Crystal, Symmetry, Theory, Cell volume V [Å³], Number of atoms in the cell
TlYGeBr6, "P312, No. 149", r2SCAN+rVV10, 312.0, 9